Simulation summary

Task: estimate the rev-vdW-DF2 result for orthorhombic Li4AgNI2 (Immm, no. 71).
Answer: minimum optical phonon frequency ω_min at the Γ point (imaginary modes negative) 53.08 cm^-1

Q: What does r2SCAN+rVV10 with HSE06 band edges give for the Rh(111)/single-layer ZrS3 junction (remark: the sheet didn't stay whole; this method failed a lab check: a barrier's change between two contacts, against spectra)?
A: The Schottky barrier height for electrons is 0.406 eV and the Schottky barrier height for holes is 1.62 eV.

Q: What does r2SCAN+rVV10 give for amorphous As18S82 (at.%) (remark: a learned potential made the glass)?
A: The harmonic vibrational heat capacity per unit mass at 100 K is 0.336 J g⁻¹ K⁻¹, the harmonic vibrational heat capacity per unit mass at 150 K is 0.430 J g⁻¹ K⁻¹, the harmonic vibrational heat capacity per unit mass at 200 K is 0.491 J g⁻¹ K⁻¹, the harmonic vibrational heat capacity per unit mass at 250 K is 0.530 J g⁻¹ K⁻¹, the harmonic vibrational heat capacity per unit mass at 300 K is 0.555 J g⁻¹ K⁻¹ and the harmonic vibrational heat capacity per unit mass at 400 K is 0.584 J g⁻¹ K⁻¹.

Task: estimate the r²SCAN result for neutral V_{Cu} in orthorhombic Cu2GeS3 (Imm2, no. 44) (in the copper-rich limit).
Answer: formation energy E_f 0.50 eV